DFT results

- BaIn4Sn2 [Cmmm]: r2SCAN Re εr at 633 nm wavelength -15, ε2 at 633 nm 27
- RbKCaH4 [I4mm, tetragonal]: G0W0+BSE exciton binding energy (lowest direct state) 1.248 eV, energy of the lowest optically active exciton 5.254 eV, n at 589 nm including e–h interaction 1.691
- rock-salt TbN(100) covered by rhombohedral Sr2NBr(0001): r²SCAN+rVV10 W_sep 0.32 J m⁻², d_min (film–substrate) 3.06 Å, interface dipole 0.07 eV
- Tl3NbS4 [I-43m]: r2SCAN formation energy from the elements -0.82 eV atom⁻¹